## ScMgCo₄ [No. 216]
r²SCAN results
Js: 0.81 T
spin polarization P at the Fermi energy: -62 %

## CuNpBr₆ [No. 5]
r2SCAN+U+rVV10 results
Js: 0.091 T

## RuP₃O₉ [No. 14]
r²SCAN results
Js: 0.059 T

## CaEuI₄ [No. 10]
r2SCAN+rVV10 results
Js: 0.32 T

## Cs3RuF7 [P4/mbm]
r²SCAN results
Js: 0.10 T

## Ti₄PtBi₂ [No. 140]
r²SCAN results
Js: 0.32 T
spin polarization P at the Fermi energy: 98 %

## Ba₃Mn₂WO₉ [No. 164]
r²SCAN results
Js: 0.48 T
spin polarization P at the Fermi energy: 100 %

## Ti2AuAl [P4/mmm]
r²SCAN results
Js: 0.37 T
spin polarization P at the Fermi energy: 34 %

## Ti₃VIn₂ [No. 164]
r²SCAN results
Js: 0.087 T
spin polarization P at the Fermi energy: -45 %

## K₄Pu₃SbS₈ [No. 166]
r2SCAN+rVV10 results
Js: 0.41 T

## Sc4InSbO [Cmcm]
r²SCAN results
Js: 0.13 T
spin polarization P at the Fermi energy: 11 %

## Ca₃TcO₆ [No. 148]
r²SCAN results
Js: 0.085 T